Simulation summary

diamond-cubic Ge (space group Fd-3m)
functional: PBE
unit cell volume: 191.8 Å³
number of atoms in the cell: 8